DFT results

According to PBEsol+DMFT, GaAlNiCoIr2Hf2 (#24) has an electronic heat capacity coefficient γ of 24.728 mJ/(mol K²).
According to r2SCAN+U, LaMo3(BO3)4 (R32) has an isochoric heat capacity (50 K) of 46 J/(mol K), an isochoric heat capacity (100 K) of 130 J/(mol K), an isochoric heat capacity (200 K) of 246 J/(mol K), an isochoric heat capacity (298 K) of 318 J/(mol K), an isochoric heat capacity (600 K) of 422 J/(mol K) and an isochoric heat capacity (1000 K) of 466 J/(mol K).
At the r2SCAN meta-GGA level, Fe2Ir9Zn (P4/mmm) shows an energy above hull of 79 meV/atom, a cohesive energy of 6.29 eV/atom, a states at Fermi level of 0.81 per eV per atom, an unenhanced Sommerfeld coefficient of 22.9 mJ/(mol K²), a density of 19.01 g/cm³ and a formation energy with spin-orbit coupling of -0.054 eV/atom.
At the PBEsol+DMFT level, Ga3InTi2Dy (#42) shows an electronic heat capacity coefficient γ of 14.518 mJ/(mol K²).